* Sr(NH3)2Cl2 (#12): r²SCAN+rVV10 energy above the ground-state hull 0.0 meV per atom, cohesive energy 3.63 eV atom⁻¹, calculated density 1.91 g/cm³
* Nd2Ta2O7Cl2 (#12): DFT-r2SCAN (remark: 4f levels left out) energy above the ground-state hull 0.0 meV per atom, calculated density 7.23 g/cm³, heat of formation with spin-orbit effects included -3.263 eV atom⁻¹
* LaCuMnSe3 (#11): DFT-r2SCAN energy above the ground-state hull 24 meV per atom, cohesive energy 4.42 eV atom⁻¹, calculated density 6.01 g/cm³
* NaTlPuCl6 (P-31c): r²SCAN+U energy above the ground-state hull 8 meV per atom, calculated density 3.89 g/cm³
* Mg2NbVO6 (R3): r²SCAN+U energy above the ground-state hull 39 meV per atom, calculated density 4.53 g/cm³
* C5H10N2O8Zn (#2): r²SCAN+rVV10 energy above the ground-state hull 120 meV per atom, cohesive energy 4.53 eV atom⁻¹, calculated density 2.02 g/cm³
* TlRa2Cu2CmO7 (Pmm2): r²SCAN+U energy above the ground-state hull 3 meV per atom, calculated density 9.46 g/cm³, M_tot 0.00 μB per formula unit, heat of formation with spin-orbit effects included -1.989 eV atom⁻¹
* Pb2HgNpO8 (#65): DFT-r2SCAN energy above the ground-state hull 73 meV per atom, cohesive energy 4.26 eV atom⁻¹, calculated density 9.31 g/cm³, heat of formation with spin-orbit effects included -1.469 eV atom⁻¹
* wurtz-stannite AgCd2GaSe4 (#31): r²SCAN+rVV10 energy above the ground-state hull 2 meV per atom, cohesive energy 3.08 eV atom⁻¹, calculated density 5.64 g/cm³ [observed: AgCd2GaSe4 (orthorhombic wurtzite superstructure): density = 5.763 g/cm³ (calculated from lattice parameters)]
* Ce6NiBr10 (#2): r²SCAN+rVV10 energy above the ground-state hull 40 meV per atom, cohesive energy 4.44 eV atom⁻¹, calculated density 4.89 g/cm³
* C15H14N2O2 (#7): r²SCAN+rVV10 energy above the ground-state hull 197 meV per atom, cohesive energy 5.09 eV atom⁻¹, calculated density 1.40 g/cm³
* C18H14O (#4): r²SCAN+rVV10 energy above the ground-state hull 279 meV per atom, cohesive energy 5.22 eV atom⁻¹, calculated density 1.25 g/cm³
* LiCuPdF6 (Pc): r²SCAN+U energy above the ground-state hull 19 meV per atom, calculated density 4.73 g/cm³
* K2LiUSe4 (#10): r²SCAN+rVV10 energy above the ground-state hull 25 meV per atom, cohesive energy 3.98 eV atom⁻¹, calculated density 4.81 g/cm³, heat of formation with spin-orbit effects included -1.462 eV atom⁻¹
* Rb2PtBr3Cl (#38): r²SCAN+rVV10 energy above the ground-state hull 48 meV per atom, cohesive energy 3.30 eV atom⁻¹, calculated density 4.41 g/cm³, heat of formation with spin-orbit effects included -1.356 eV atom⁻¹
* Mn2Zr3S8 (C2/m): DFT-r2SCAN energy above the ground-state hull 37 meV per atom, cohesive energy 5.18 eV atom⁻¹, calculated density 3.76 g/cm³
* Rb3TlV2Cl9 (#12): r²SCAN+U+rVV10 energy above the ground-state hull 65 meV per atom, calculated density 3.40 g/cm³, heat of formation with spin-orbit effects included -1.754 eV atom⁻¹
* NaPbScCl6 (#163): r²SCAN+rVV10 energy above the ground-state hull 25 meV per atom, cohesive energy 3.87 eV atom⁻¹, calculated density 3.37 g/cm³, heat of formation with spin-orbit effects included -2.023 eV atom⁻¹
* LaAgTeSe (#166): r²SCAN+rVV10 energy above the ground-state hull 54 meV per atom, cohesive energy 4.52 eV atom⁻¹, calculated density 6.45 g/cm³, heat of formation with spin-orbit effects included -1.359 eV atom⁻¹
* C15H17N5O2 (P-1): r²SCAN+rVV10 energy above the ground-state hull 220 meV per atom, cohesive energy 4.86 eV atom⁻¹, calculated density 1.41 g/cm³
* CaIn2As2O7 (R32): DFT-r2SCAN energy above the ground-state hull 154 meV per atom, cohesive energy 4.46 eV atom⁻¹, calculated density 4.20 g/cm³
* AlTiV2O6 (R3): r²SCAN+U energy above the ground-state hull 46 meV per atom, calculated density 4.58 g/cm³
* TaFeOsGa (F-43m): DFT-r2SCAN energy above the ground-state hull 43 meV per atom, cohesive energy 6.15 eV atom⁻¹, calculated density 14.81 g/cm³, heat of formation with spin-orbit effects included -0.256 eV atom⁻¹
* Cs2OsO3 (#194): r²SCAN+rVV10 energy above the ground-state hull 67 meV per atom, cohesive energy 4.56 eV atom⁻¹, calculated density 5.13 g/cm³, heat of formation with spin-orbit effects included -1.433 eV atom⁻¹